With GGA-PBEsol, we obtain for In4GaBSb6 (space group C222) a lowest ω<sub>opt</sub>(Γ) (< 0 if imaginary) of 35.17 cm-1. With r2SCAN with HSE06 band edges, we obtain for fluorine at the selenium position (F<sub>Se</sub>) in Cu<sub>2</sub>HgGeSeS<sub>3</sub> (space group Cm) (growth conditions most conducive to defect formation) (remark: further charges may be stable) a formation energy at the VBM for charge state +1 of 0.34 eV, a formation energy at the VBM for charge state -1 of 2.09 eV, a formation energy at the VBM for charge state -2 of 3.41 eV and a formation energy at the VBM for charge state -3 of 4.91 eV. With r2SCAN+rVV10, we obtain for WSnTe<sub>4</sub> (space group P1) an average volume per atom of 29 Å^3/atom. Calculations on PbGe(PO<sub>4</sub>)<sub>2</sub> (space group C2/c) with r²SCAN yield a K/G of 1.60, a speed of sound (longitudinal) of 5.31 km/s, a transverse sound velocity of 3.10 km/s, a Debye-averaged speed of sound of 3.44 km/s, a Θ<sub>D</sub> of 440 K and a minimum lattice contribution to the thermal conductivity of 1.2 W/(m·K).